{"compound": "NaAg2Te2 (sodium silver telluride)", "space_group": "No. 164", "method": "optB86b-vdW", "cell volume (5 atoms) [Å³]": 134.4}
{"compound": "SiGe", "space_group": "No. 164", "method": "r²SCAN", "unit cell volume [Å³]": 85.39, "number of atoms in the cell": 4}